Computed values

compound, space group, system, functional, CBM depth below vacuum [eV]
(21-30) hexagonal H7Mg3Re surface, "P63/mmc, hexagonal", "half a layer of H termination above 2 H (out of Mg2H3), Mg2H (out of Mg2H3), half a layer of H and Mg2Re2, from the bulk band edges", r2SCAN meta-GGA, 1.89